Calculated properties

## alpha-Tb₂S₃, substitutional Cr on the Tb site, Wyckoff site 4c, atomic coordinates 0.19, 0.25, 0.5
r²SCAN with HSE06 band edges results
number of unpaired electrons outside 4f shells in charge state +2: 3

## ErMoO₄Cl (space group C2/m, no. 12), substitutional Zr on the Er site
r²SCAN with HSE06 band edges results
remark: further charges may be stable
number of unpaired electrons outside 4f shells in charge state +1: 0.00
number of unpaired electrons outside 4f shells in charge state 0: 1

## rhombohedral YOF (space group R-3m), Gd on Y's site
r²SCAN with HSE06 band edges results
remark: further charges may be stable
number of unpaired electrons outside 4f shells in charge state 0: 0.00
number of unpaired electrons outside 4f shells in charge state -1: 1

## Dy₃AgGeS₇ (space group P6₃, no. 173), Dy vacancy
r²SCAN with HSE06 band edges results
remark: further charges may be stable
number of unpaired electrons outside 4f shells in charge state +3: 0.00
number of unpaired electrons outside 4f shells in charge state +1: 0.00
number of unpaired electrons outside 4f shells in charge state -1: 0.00
number of unpaired electrons outside 4f shells in charge state -2: 1
number of unpaired electrons outside 4f shells in charge state -3: 0.00

## BaZn₂(PO₄)₂ (space group P2₁/c, no. 14), substitutional Dy on the Ba site
r²SCAN with HSE06 band edges results
number of unpaired electrons outside 4f shells in charge state +1: 0.00
number of unpaired electrons outside 4f shells in charge state 0: 1
number of unpaired electrons outside 4f shells in charge state -1: 0.00

## Zn₃GaAlSe₆ (space group R3, no. 146), substitutional Dy on the Zn site
r²SCAN with HSE06 band edges results
number of unpaired electrons outside 4f shells in charge state +1: 0.00
number of unpaired electrons outside 4f shells in charge state 0: 1
number of unpaired electrons outside 4f shells in charge state -1: 0.00
number of unpaired electrons outside 4f shells in charge state -3: 0.00

## rhombohedral SmOF, Sm vacancy
r²SCAN with HSE06 band edges results
number of unpaired electrons outside 4f shells in charge state +2: 1
number of unpaired electrons outside 4f shells in charge state +1: 0.00
number of unpaired electrons outside 4f shells in charge state 0: 1
number of unpaired electrons outside 4f shells in charge state -1: 0.00
number of unpaired electrons outside 4f shells in charge state -2: 1
number of unpaired electrons outside 4f shells in charge state -3: 0.00